First-principles data

Zr3CS3 (space group P21/m, No. 11) by r2SCAN -> elastic constant (C44) 60.4 GPa, elastic constant (C55) 49.8 GPa, elastic constant (C66) 76.8 GPa, elastic constant (C15) -3.4 GPa, elastic constant (C25) -0.5 GPa, elastic constant (C35) -5.9 GPa
MgAs2O6 (space group P-31m, No. 162), temperature: 300 by r2SCAN -> lattice thermal conductivity along c at 300 K by the Boltzmann equation in r2SCAN 9.35 W/(m K), ratio of the lattice thermal conductivity to the linear expansion at 300 K in r2SCAN 2.37 MW/m